DFT results

ScRhSn (space group P-62m) by r2SCAN meta-GGA -> E_f -0.90 eV per atom
Ti₂CN (space group R3̄m, No. 166) by r2SCAN meta-GGA -> E_f -1.48 eV per atom